At the r2SCAN+rVV10 level, C17H14O8 (space group P-1, No. 2) shows a formation energy of -0.36 eV per atom.

According to r2SCAN, La2YSnC (lanthanum yttrium tin carbide) (space group P4/mmm, No. 123) has a plasma frequency of 3.01 eV, a rms Fermi velocity of 4.34 ×10⁵ m/s, a resistivity times mean free path of 23.8 ×10⁻¹⁶ Ω m², a lowest plasma frequency of 2.95 eV, a highest plasma frequency of 3.12 eV and a resistivity times mean free path along best axis of 22.1 ×10⁻¹⁶ Ω m².